crystal, symmetry, system, method, remark, result
Mo5Ti5Ge3Si3, #8, -, PBEsol+DMFT, -, largest long-lived d-shell local moment in the paramagnetic state 0.106 μB; maximum instantaneous local moment of a d shell 1.763 μB
Fe2Se3, R-3, -, PBEsol+DMFT, -, largest long-lived d-shell local moment in the paramagnetic state 1.023 μB; maximum instantaneous local moment of a d shell 1.915 μB; ratio of the quasiparticle effective mass to the band mass 1.970
TaCo2Ga, Fm-3m, "(110) surface, 4.2 Å film", PBEsol+DMFT, -, largest long-lived d-shell local moment in the paramagnetic state 0.170 μB; maximum instantaneous local moment of a d shell 1.448 μB; ratio of the quasiparticle effective mass to the band mass 1.247
Ag4Au2PtNi, #6, "(1,1) superlattice", PBEsol+DMFT, -, largest long-lived d-shell local moment in the paramagnetic state 0.617 μB; maximum instantaneous local moment of a d shell 1.040 μB
Fe2Sr2NaN3, #9, -, PBEsol+DMFT, -, largest long-lived d-shell local moment in the paramagnetic state 2.497 μB; maximum instantaneous local moment of a d shell 2.788 μB
ScNb2Si, P4/mmm, -, PBEsol+DMFT, -, largest long-lived d-shell local moment in the paramagnetic state 0.121 μB; maximum instantaneous local moment of a d shell 1.725 μB; ratio of the quasiparticle effective mass to the band mass 1.095
V3Ta2Hf2C7, #160, -, PBEsol+DMFT, -, largest long-lived d-shell local moment in the paramagnetic state 0.208 μB; maximum instantaneous local moment of a d shell 1.760 μB
BiMoF6, #148, -, PBEsol+DMFT, -, largest long-lived d-shell local moment in the paramagnetic state 2.876 μB; maximum instantaneous local moment of a d shell 2.969 μB
Au5Cr, #12, "+2% uniaxial deformation along [001], cell otherwise fixed", PBEsol+DMFT, -, largest long-lived d-shell local moment in the paramagnetic state 4.455 μB; maximum instantaneous local moment of a d shell 4.520 μB
Ir4Mn5, #139, 12 GPa, PBEsol+DMFT, not the ground state, largest long-lived d-shell local moment in the paramagnetic state 1.549 μB; maximum instantaneous local moment of a d shell 2.481 μB; ratio of the quasiparticle effective mass to the band mass 2.008
VHf2Si2Ge, #65, -, PBEsol+DMFT, -, largest long-lived d-shell local moment in the paramagnetic state 0.534 μB; maximum instantaneous local moment of a d shell 1.898 μB; ratio of the quasiparticle effective mass to the band mass 1.240
Pt5Cr, #6, -, PBEsol+DMFT, -, largest long-lived d-shell local moment in the paramagnetic state 3.327 μB; maximum instantaneous local moment of a d shell 3.613 μB
Y5ScIr3Pd3, Imm2, -, PBEsol+DMFT, -, largest long-lived d-shell local moment in the paramagnetic state 0.015 μB; maximum instantaneous local moment of a d shell 0.733 μB; ratio of the quasiparticle effective mass to the band mass 1.004
β-MnB, -, uniaxially strained by +0.75% along [010], PBEsol+DMFT, -, largest long-lived d-shell local moment in the paramagnetic state 1.145 μB; maximum instantaneous local moment of a d shell 2.177 μB; ratio of the quasiparticle effective mass to the band mass 2.926
Ni2ZrSi2, #139, +6.75% shear deformation between [100] and [001], PBEsol+DMFT, -, largest long-lived d-shell local moment in the paramagnetic state 0.055 μB; maximum instantaneous local moment of a d shell 0.966 μB; ratio of the quasiparticle effective mass to the band mass 1.141
CrLaP2O8, #147, -, PBEsol+DMFT, -, largest long-lived d-shell local moment in the paramagnetic state 2.944 μB; maximum instantaneous local moment of a d shell 3.075 μB